Calculated properties

crystal	symmetry	case	method	remark	energy of substitution [eV]
BaAu3Si	No. 11	Pb substitutional on Si (Pb_{Si}), substituted fraction x = 1/6	DFT (PBEsol)	-	1.17
La2RuAgC	No. 123	Mg substitutional on Ag (Mg_{Ag}), substituted fraction x = 1/6	DFT-LDA	doubtful: it includes the strain energy of another functional's geometry	0.30
A15 Mo3Pt	-	Au substitutional on Pt (Au_{Pt}), substituted fraction x = 1/8	DFT (PBEsol)	-	1.01
ordered Cd0.625Hg0.375S0.5Se0.5	No. 160	As substitutional on Se (As_{Se}) (site 2 of 4), substituted fraction x = 1/12	vdW-DF3-opt2	-	1.24
Rh3Ni2CuAl6	No. 12	Ru substitutional on Rh (Ru_{Rh}) (site 1 of 2), substituted fraction x = 1/9	PET-OMAD-S (machine-learned potential)	-	0.60
GeSiC3	No. 166	Al substitutional on Si (Al_{Si}), substituted fraction x = 1/8	MS-B86bl	doubtful: it includes the strain energy of another functional's geometry	0.85
V2Si2O7	No. 12	In substitutional on Si (In_{Si}), substituted fraction x = 1/6	r2SCAN+D3(BJ)	doubtful: it includes the strain energy of another functional's geometry	4.44
SrRh2As2	No. 14	La substitutional on Sr (La_{Sr}), substituted fraction x = 1/8	DFT (PBEsol)	-	-0.41